Simulation summary

HSE06 hybrid DFT predicts that In2Se5 (space group C2/m) has a computed smallest direct band-gap energy Eg,dir of 1.77 eV and a computed band gap in the presence of spin-orbit coupling of 1.51 eV.

HSE06 hybrid DFT predicts that C6H7AuN4 (space group P-1) has a computed smallest direct band-gap energy Eg,dir of 4.76 eV, a computed band gap in the presence of spin-orbit coupling of 4.60 eV and a computed direct band gap with SOC of 4.69 eV.